At the r2SCAN+rVV10 level, Rb₂PdPb₅ in Cmcm shows a D_calc of 6.90 g/cm3, a decomposition energy ΔEd (compound minus competing phases) of 45 meV/atom, an atomization energy per atom of 2.93 eV/atom and a total density of states (TDOS) at EF of 0.40 per eV per atom. At the r²SCAN level, Al3B2P4O16(PO4) in C2 shows a D_calc of 2.49 g/cm3 and an atomization energy per atom of 5.92 eV/atom. According to r2SCAN+U, KFeBr₄ in I-4 has a D_calc of 3.23 g/cm3. According to r2SCAN+U, WMoF₆ in P4/mmm has a D_calc of 4.67 g/cm3 and a decomposition energy ΔEd (compound minus competing phases) of 29 meV/atom. At the r2SCAN+rVV10 level, As₂SeS in P1 shows a D_calc of 4.23 g/cm3, a decomposition energy ΔEd (compound minus competing phases) of 54 meV/atom and an atomization energy per atom of 3.06 eV/atom. At the PBE level, K₂CuVS₄ in Fddd shows a D_calc of 2.59 g/cm3, a decomposition energy ΔEd (compound minus competing phases) of -22 meV/atom and an atomization energy per atom of 3.90 eV/atom. At the r²SCAN level, Ba3CaNb2O9 in P-3m1 shows a D_calc of 5.87 g/cm3, a decomposition energy ΔEd (compound minus competing phases) of -57 meV/atom and an atomization energy per atom of 6.36 eV/atom. According to PBE, CsMnI3 in P63/mmc has a D_calc of 4.47 g/cm3, a decomposition energy ΔEd (compound minus competing phases) of 9 meV/atom and an atomization energy per atom of 2.63 eV/atom. According to r²SCAN, LiSrSnGe in Cmcm has a D_calc of 4.91 g/cm3, a decomposition energy ΔEd (compound minus competing phases) of 35 meV/atom, an atomization energy per atom of 3.20 eV/atom and a total density of states (TDOS) at EF of 0.33 per eV per atom. According to r²SCAN, Li₂SiTeO₆ in Pnn2 has a D_calc of 4.74 g/cm3, a decomposition energy ΔEd (compound minus competing phases) of 48 meV/atom and an atomization energy per atom of 4.75 eV/atom. According to r2SCAN+D4, C₃S₂Cl₃F in P-1 has a D_calc of 2.16 g/cm3. At the r²SCAN level, NaBO2 in I-42d shows a D_calc of 3.24 g/cm3, a decomposition energy ΔEd (compound minus competing phases) of 75 meV/atom and an atomization energy per atom of 5.60 eV/atom. When NaBO2 (hexagonal, R-3c) is measured, the density is 2.464 g/cm³. According to r2SCAN+rVV10, K4NaBi2 in R-3m has a D_calc of 3.53 g/cm3, a decomposition energy ΔEd (compound minus competing phases) of 13 meV/atom, an atomization energy per atom of 1.92 eV/atom and a total density of states (TDOS) at EF of 0.05 per eV per atom. According to r2SCAN+U, Rb₂CoFeO₄ in C2 has a D_calc of 4.41 g/cm3 and a decomposition energy ΔEd (compound minus competing phases) of -3 meV/atom. According to r²SCAN, NiPd₂Be₂ in I4/mmm has a D_calc of 8.80 g/cm3, an atomization energy per atom of 4.55 eV/atom and a total density of states (TDOS) at EF of 0.32 per eV per atom. According to r²SCAN, ScTiCu₂ in Fm-3m has a D_calc of 5.80 g/cm3, an atomization energy per atom of 4.25 eV/atom and a total density of states (TDOS) at EF of 0.611 per eV per atom. According to r²SCAN, ScPt₂Si in Cmcm has a D_calc of 12.11 g/cm3, a decomposition energy ΔEd (compound minus competing phases) of -4 meV/atom, an atomization energy per atom of 6.23 eV/atom and a total density of states (TDOS) at EF of 0.25 per eV per atom. According to PBE, MgCrO₄ in F-43m has a D_calc of 1.62 g/cm3, a decomposition energy ΔEd (compound minus competing phases) of 32 meV/atom and an atomization energy per atom of 5.15 eV/atom. At the r2SCAN+rVV10 level, Cs₂CdTcCl₆ in Fm-3m shows a D_calc of 4.00 g/cm3, a decomposition energy ΔEd (compound minus competing phases) of 134 meV/atom and an atomization energy per atom of 3.35 eV/atom. At the PBE level, ScCuSn in F-43m shows a D_calc of 6.21 g/cm3, an atomization energy per atom of 4.15 eV/atom and a total density of states (TDOS) at EF of 0.18 per eV per atom. According to r2SCAN+U, CoICl in I2₁2₁2₁ has a D_calc of 3.64 g/cm3 and a decomposition energy ΔEd (compound minus competing phases) of 18 meV/atom. At the r2SCAN+rVV10 level, Li₃NpO₅ in C2/m shows a D_calc of 5.07 g/cm3, a decomposition energy ΔEd (compound minus competing phases) of 158 meV/atom and an atomization energy per atom of 5.07 eV/atom. At the r²SCAN level, Pd₁₃Tl₃ in P4/mmm shows a D_calc of 12.85 g/cm3, a decomposition energy ΔEd (compound minus competing phases) of 18 meV/atom, an atomization energy per atom of 3.89 eV/atom and a total density of states (TDOS) at EF of 0.86 per eV per atom. According to r2SCAN+U, Li₇Cr₂O₆F₃ in P-1 has a D_calc of 3.42 g/cm3 and a decomposition energy ΔEd (compound minus competing phases) of 15 meV/atom.